DFT-LDA gives RaVS3 (No. 36) a 58.4 nm reflectivity calculated with time-dependent DFT of 21.5 %, a 30.4 nm reflectivity calculated with time-dependent DFT of 0.17 %, an attenuation length at a wavelength of 58.4 nm from time-dependent DFT of 9.7 nm and an attenuation length at a wavelength of 30.4 nm from time-dependent DFT of 82.1 nm.